[r2SCAN meta-GGA] hexagonal WSi2 (P6222), (10-10) surface, ending in half a plane of W over 2 Si, from the bulk band edges: surface ionization potential (IP) = 3.94 eV
[r2SCAN+rVV10] AgCuAl2Te4 (I-4, No. 82), (101) facet, outermost layer Te, subsurface Al, from the bulk band edges: surface ionization potential (IP) = 5.18 eV
[r2SCAN+U+rVV10] MnSb2F12 (P-1, No. 2), (011) facet, outermost layer F, subsurface F and F, from the bulk band edges: surface ionization potential (IP) = 9.39 eV
[HSE06 hybrid DFT] chalcopyrite Ga2AsP, (110) facet, outermost layer Ga2AsP, subsurface Ga2AsP, from the bulk band edges: surface ionization potential (IP) = 5.50 eV
[r2SCAN meta-GGA] Pb2TiGeO6 (Fm-3m, No. 225), (211) facet: surface ionization potential (IP) = 6.16 eV
[HISS+SOC] K2MgGeS4 (C2, No. 5), (100) facet, film thickness 7.1 Å: surface ionization potential (IP) = 5.71 eV
[r2SCAN+rVV10] AgInTeSe (Cc, No. 9), (110) facet, outermost layer Ag, subsurface Te, from the bulk band edges: surface ionization potential (IP) = 5.32 eV
[r2SCAN meta-GGA] ScAl2F9 (P-3m1, No. 164), (10-10) facet, outermost layer a half-occupied layer of F, subsurface AlF, 2 F and ScF, from the bulk band edges: surface ionization potential (IP) = 11.31 eV
[r2SCAN meta-GGA] BaBi6O4(PO4)4 (P-1), (1-10) surface, ending in Bi over O, from the bulk band edges: surface ionization potential (IP) = 6.54 eV
[r2SCAN+D3(BJ)] SnGe (P63/mmc), (0001) surface, 14.1 Å film, hydrogen-capped: surface ionization potential (IP) = 4.52 eV
[HSE06 hybrid DFT] YWO4 (Cmmm, No. 65), (111) facet, outermost layer O, subsurface O and YW, from the bulk band edges: surface ionization potential (IP) = 4.94 eV
[r2SCAN+rVV10] KPbAs (Pnma, No. 62), (001) facet: surface ionization potential (IP) = 2.82 eV
[r2SCAN meta-GGA] CaLaAgSeS2 (Pnma, No. 62), (101) facet: surface ionization potential (IP) = 5.44 eV
[r2SCAN+rVV10] vendidaite (Al2(SO4)(OH)3Cl·6H2O), (31-1) facet, outermost layer H (out of O2H3), subsurface 2 H, a half-occupied layer of O, H, O2H2 (out of O2H3) and OH, from the bulk band edges: surface ionization potential (IP) = 7.77 eV
[r2SCAN meta-GGA] Ca4ZnO5 (I4, No. 79), (130) facet: surface ionization potential (IP) = 4.19 eV
[r2SCAN+U] CuNi2(PO4)2 (P2_1/c, No. 14), (010) facet, outermost layer O (out of PO2), subsurface PO (out of PO2), Ni, O, O, Cu, O, O, Ni and PO2, from the bulk band edges: surface ionization potential (IP) = 9.43 eV